[PET-OMAD-S (machine-learned potential)] orthorhombic AlGa₂N₃ (Imm2, No. 44): frequency of the lowest Γ-point optical mode (negative values denote imaginary frequencies) = 169.4 cm⁻¹, direction-averaged CLTE at room temperature = 3.793 ×10⁻⁶ K⁻¹, heat-capacity-weighted average of the mode Grüneisen parameters at room temperature = 0.822, Cp (300 K) = 102.84 J/(mol K), entropy S at T = 298.15 K = 88.68 J/(mol K)
[PBEsol+DMFT] monoclinic Rh₂Co (C2/m, No. 12), under uniaxial strain of -0.75% in the [010] direction: Sommerfeld coefficient = 27.240 mJ/(mol K²)
[r2SCAN, quasi-harmonic to first order, at constant pressure, with the electrons' part, if any] NiGe2O6 (P42/mnm): constant-pressure heat capacity Cp at room temperature computed with the r2SCAN functional = 154.8 J/(mol K)
[r2SCAN meta-GGA] tetragonal NbFeNi₂ (P4/mmm, No. 123): energy above hull (E_hull) = 119 meV/atom, cohesive energy (E_coh) = 5.18 eV per atom, N(EF) = 0.45 per eV per atom, band value of the electronic specific heat coefficient = 4.24 mJ/(mol K²), crystal density = 8.97 g/cc
[r2SCAN+rVV10] BaSe2F10 (C2/c): molar heat capacity at constant volume at 50 K = 72 J/(mol K), molar heat capacity at constant volume at 100 K = 143 J/(mol K), molar heat capacity at constant volume at 200 K = 231 J/(mol K), molar heat capacity at constant volume at 298 K = 272 J/(mol K), molar heat capacity at constant volume at 600 K = 309 J/(mol K), molar heat capacity at constant volume at 1000 K = 318 J/(mol K)
[r2SCAN meta-GGA] LaRh2IrB (P4/mmm): energy above hull (E_hull) = 44 meV/atom, cohesive energy (E_coh) = 6.30 eV per atom, N(EF) = 0.61 per eV per atom, band value of the electronic specific heat coefficient = 7.25 mJ/(mol K²), crystal density = 11.68 g/cc, ΔEf with SOC = -0.666 eV per atom
[r2SCAN+rVV10] BaCuS3 (P21): phonon entropy at 50 K = 23.5 J/(mol K), phonon entropy at 100 K = 64.0 J/(mol K), phonon entropy at 200 K = 128.0 J/(mol K), phonon entropy at 298 K = 172.5 J/(mol K), phonon entropy at 600 K = 256.0 J/(mol K), phonon entropy at 1000 K = 318.5 J/(mol K)
[PBEsol+DMFT] B20 MnSi (P2₁3, No. 198), (001) plane strained biaxially by +2.25%, remaining dimensions unchanged: Sommerfeld coefficient = 15.530 mJ/(mol K²); vs experiment: unstrained MnSi (P213): Sommerfeld coefficient 36.4 mJ/(mol K²) (heat capacity)